Computed values

[WC] NiAs-type SnCu in P63/mmc, no. 194, +2.4% biaxial strain in the (10-10) plane: density of states within about 0.2 eV of the Fermi level = 0.341 states/eV per atom, mean Fermi velocity = 11.34 10⁵ m/s